Computed values

optB86b-vdW gives TiNbB2 (Pm, #6) (remark: doubtful: it includes the strain energy of another functional's geometry) a mixing energy relative to NbB and TiB in the Cmcm structure of -10.92 meV atom⁻¹.